Calculated properties

TaHfLuN4 in P21, no. 4
functional: r²SCAN
magnetic moment: 0.0 μB/atom

AuCa2P in Fm-3m, no. 225
functional: HSE
theoretical least direct gap: 0.62 eV
theoretical band gap with spin-orbit coupling: 0.33 eV
theoretical least direct gap with spin-orbit coupling: 0.33 eV

CaCdZnSb2 in P3m1, temperature: 300, bands: hse06, carriers: electrons, doping: 19
functional: perturbation theory (r2SCAN)
electronic permittivity, as AMSET was given it: 14.2

AlCuNiZr in F-43m, no. 216
functional: SOGGA11
lowest optical phonon at the zone centre (negative if imaginary): 112.9 cm⁻¹